Computed values

Pt2Ru (P-3m1, No. 164) by r2SCAN → net magnetization 0.00 Bohr magnetons per atom
C16H18Br2N2NiO2S4 (P-1, No. 2) by r2SCAN+rVV10 → net magnetization 0.04 Bohr magnetons per atom
Cd2CoCu3Mg2 (P4mm, No. 99), 1 + 1 superlattice by HSEsol → net magnetization 0.21 Bohr magnetons per atom
Fe3Ge (Pm-3m) by r2SCAN → net magnetization 1.95 Bohr magnetons per atom [observed: saturation moment per atom = 1.65 μB (cubic)]
CaFe3O13P3 (P21/m, No. 11) by r2SCAN+U (remark: the magnetic order is undecided) → net magnetization 0.25 Bohr magnetons per atom
Al2C3V5 (R-3m, No. 166) by r2SCAN → net magnetization 0.00 Bohr magnetons per atom
CuPdTi2 (Pmmm, No. 47) by r2SCAN → net magnetization 0.00 Bohr magnetons per atom
Cu2Ni3Tb (P6/mmm, No. 191) by r2SCAN (remark: 4f moments left out) → net magnetization 0.00 Bohr magnetons per atom
defect chalcopyrite Ga2MnSe4, -0.5% uniaxial strain along [001] by PBEsol → net magnetization 0.71 Bohr magnetons per atom
Gd3ZnAlS7 (P63) by r2SCAN → net magnetization 0.00 Bohr magnetons per atom
NbRuCo4 (F-43m), +0.75% biaxial strain in the (111) plane by PBEsol → net magnetization 0.98 Bohr magnetons per atom
Ag4MnPd3 (Immm, No. 71), spins alternating (001) planes by r2SCAN → net magnetization 0.00 Bohr magnetons per atom
CeCr6S8 (R-3, No. 148) by r2SCAN → net magnetization 0.00 Bohr magnetons per atom
CoGaIr2 (P4/mmm, No. 123) by r2SCAN → net magnetization 0.76 Bohr magnetons per atom
CrFe5Ga2 (I4/mmm, No. 139) by r2SCAN (remark: doubtful: it relaxed to a cell whose proportions differ from the given one's by over 8%) → net magnetization 1.48 Bohr magnetons per atom
Fe2O12W3 (Pc, No. 7) by r2SCAN+U → net magnetization 0.00 Bohr magnetons per atom